At the r2SCAN+U level, Bi2CoO6 (P321) shows a density of 8.60 g/cm³.

At the WC level, ZrPtAl (P6̄2m) (remark: doubtful: it relaxed to a cell whose proportions differ from the given one's by over 8%) shows a lowest Γ-point phonon frequency excluding acoustic modes (imaginary reported as negative) of 87.24 cm^-1.